First-principles data

Within r2SCAN meta-GGA, the (111) Fe2MgAs2 surface in P2/c is found to have a work function Φ of 4.45 eV.

The (310) surface of Sc4TiN5 in I4/m was studied in r2SCAN meta-GGA, where its work function Φ equals 2.53 eV.

the (20-21) SnIr surface in P-62m was studied in r2SCAN meta-GGA, where its work function Φ equals 4.75 eV.

the (21-30) Ni20Y6P13 surface in P-6 (YNi-terminated, with Y beneath) was studied in r2SCAN meta-GGA, where its work function Φ equals 3.17 eV.

The (100) surface of ZrIrPtZn in I-4m2 (8.2 Å film) was studied in r2SCAN meta-GGA, where its work function Φ equals 4.32 eV.

the (001) Mn2YB2 surface in I4/mmm was studied in r2SCAN meta-GGA, where its work function Φ equals 2.90 eV.

the (101) Rh2HoGe2 surface in I4/mmm (Rh-terminated, with Ge beneath) was studied in r2SCAN meta-GGA, where its work function Φ equals 4.78 eV.

A sheet of In2O was studied in r²SCAN+rVV10, where its work function Φ equals 4.37 eV.

Within r²SCAN+rVV10+SOC, the (001) surface of AuAg in Pmma (5.0 Å film) is found to have a work function Φ of 5.03 eV.

Within r²SCAN+rVV10, the (110) Ga2Ca5Sb6 surface in Pbam is found to have a work function Φ of 4.75 eV.

the (100) GaFe6Si surface in P4/mmm (Fe3Ga-terminated, with Fe3Si beneath) was studied in r2SCAN meta-GGA, where its work function Φ equals 4.79 eV.

the (001) AlIr8 surface in I4/mmm (film 7.7 angstroms in thickness) was studied in DFT-LDA, where its work function Φ equals 5.23 eV.

Within HSE06 hybrid DFT, a (110) surface slab of ZnCoMn2 (around 8 angstroms thick, outermost zinc swapped out for magnesium) (remark: doubtful) is found to have a work function Φ of 3.63 eV.

Within r2SCAN meta-GGA, the (01-12) Chevrel phase Mo6CaS8 surface (terminated by a half layer of S, with Mo beneath) is found to have a work function Φ of 5.17 eV.

the (100) OsLaGe3 surface in I4mm (film 17.7 angstroms in thickness) was studied in r²SCAN+D3(BJ), where its work function Φ equals 4.16 eV.

The (011) surface of TbCoC2 in Amm2 (ending in half a plane of Tb over Co) was studied in r2SCAN meta-GGA, where its work function Φ equals 2.48 eV.